formula & space group & theory & remark & total spin moment [μB/formula unit] \\
\hline
FeIr2Ga4 & No. 12 & DFT-PBEsol & another spin order may be lower & 2.04 \\
Bi7Zn16InV8O48 & No. 1 & DFT-r2SCAN & - & 0.00 \\
V4GeSn3 & P-43m & r2SCAN+SOC & not the ground state & 11.51 \\
LiCe2In3 & No. 194 & DFT-r2SCAN & - & 0.00 \\
Pd2Ni3 & C2/m & DFT-PBEsol & another spin order may be lower & 2.73 \\
Tm4HfN5 & No. 87 & DFT-r2SCAN & 4f moments left out & 0.00 \\
Ti2CoN2 & No. 139 & DFT-HSE06 & doubtful; another spin order may be lower & 0.74 \\
Bi2Te3 & R3m & HSE06+D3 & - & 0.00 \\
FeSnPb & No. 46 & v2-sregTM & another spin order may be lower & 1.95 \\
Ag2ZrBr6 & No. 148 & r2SCAN+D4 & - & 0.00 \\
Ag3Co2F7 & No. 5 & r2SCAN+U & - & 0.00 \\
BeCN2 & R-3m & DFT-r2SCAN & - & 0.00 \\